Computed values

* 6H-silicon carbide, substitutional Sb impurity at the Si site: a hydrogen-like model (on r2SCAN's band mass) (remark: a hydrogen-like estimate) ionisation energy of the defect's deepest level with respect to the nearer band edge (HSE06) 0.08 eV, HSE06 depth of the Sb donor level below the CBM 0.08 eV